Calculated properties

With r²SCAN, we obtain for 8H-ZnS [P63mc] (at 300 K) a median heat-carrier MFP of 330 nm, a median group speed of heat-conducting phonon modes of 2.7 km s⁻¹ and a median lifetime of heat-carrying phonons of 120 ps.

With r²SCAN, we obtain for Ca4SnS5 [I4] (at 600 K) a median heat-carrier MFP of 6.4 nm, a median group speed of heat-conducting phonon modes of 2.7 km s⁻¹ and a median lifetime of heat-carrying phonons of 2.5 ps.

Calculations on MoO2-type technetium(IV) oxide (at 600 K) with r²SCAN yield a median heat-carrier MFP of 33 nm, a median group speed of heat-conducting phonon modes of 3.9 km s⁻¹ and a median lifetime of heat-carrying phonons of 6.7 ps.

With r²SCAN, we obtain for CrSiAsO [Pmc21] (at 600 K) a median heat-carrier MFP of 7.1 nm, a median group speed of heat-conducting phonon modes of 2.9 km s⁻¹ and a median lifetime of heat-carrying phonons of 2.5 ps.

With r²SCAN, we obtain for BaPt4As6 [C2/c, #15] (at 600 K) a median heat-carrier MFP of 47 nm, a median group speed of heat-conducting phonon modes of 2.1 km s⁻¹ and a median lifetime of heat-carrying phonons of 19 ps.

Calculations on SrBOF3 [P21/c] (at 600 K) with r²SCAN yield a median heat-carrier MFP of 1.1 nm, a median group speed of heat-conducting phonon modes of 2.2 km s⁻¹ and a median lifetime of heat-carrying phonons of 0.58 ps.

Calculations on high-pressure cubic palladium difluoride (at 300 K) with r²SCAN yield a median heat-carrier MFP of 29 nm, a median group speed of heat-conducting phonon modes of 2.2 km s⁻¹ and a median lifetime of heat-carrying phonons of 12 ps.

Calculations on CuMnVS4 [Imma] (at 600 K) with r²SCAN yield a median heat-carrier MFP of 49 nm, a median group speed of heat-conducting phonon modes of 3.0 km s⁻¹ and a median lifetime of heat-carrying phonons of 13 ps.